Computed values

r²SCAN predicts that CuBSeS (Cc, #9) has an absorption length at 30.4 nm (TDDFT) of 56.7 nm, an absorption length at 58.4 nm (TDDFT) of 12.2 nm, a TDDFT reflectance at 30.4 nm of 0.40 % and a TDDFT reflectance at 58.4 nm of 15.7 %.

r²SCAN gives V2MoMnB4 (Pmm2) an absorption length at 30.4 nm (TDDFT) of 16.3 nm, an absorption length at 58.4 nm (TDDFT) of 6.6 nm, a TDDFT reflectance at 30.4 nm of 0.65 % and a TDDFT reflectance at 58.4 nm of 37.0 %.

r²SCAN gives KEuIrH6 (F-43m, #216) an absorption length at 30.4 nm (TDDFT) of 25.8 nm, an absorption length at 58.4 nm (TDDFT) of 12.1 nm, a TDDFT reflectance at 30.4 nm of 0.80 % and a TDDFT reflectance at 58.4 nm of 3.46 %.